DFT results

| Formula | Space group | Method | Result |
|---|---|---|---|
| NbS (niobium(II) sulfide) | Cm, #8 | r²SCAN | solar absorptance of an opaque sample 50 %; visible transmittance T_vis at a film thickness of 10 nm 21 %; width of the hyperbolic region 0.00 eV; avg. Im ε_inter for λ from 800 to 2500 nm 21 |
| Ge₂SbO₆ | C2/c, #15 | r²SCAN | solar absorptance of an opaque sample 85 %; visible transmittance T_vis at a film thickness of 10 nm 97 %; width of the hyperbolic region 0.58 eV; avg. Im ε_inter for λ from 800 to 2500 nm 1.9 |
| Cu₆AmO₈Cl | Fm-3m, #225 | r²SCAN+U | solar absorptance of an opaque sample 79 %; visible transmittance T_vis at a film thickness of 10 nm 66 %; avg. Im ε_inter for λ from 800 to 2500 nm 3.4 |
| BaRhGa | P4/nmm | r²SCAN+rVV10 | solar absorptance of an opaque sample 48 %; visible transmittance T_vis at a film thickness of 10 nm 29 %; width of the hyperbolic region 0.00 eV; avg. Im ε_inter for λ from 800 to 2500 nm 30 |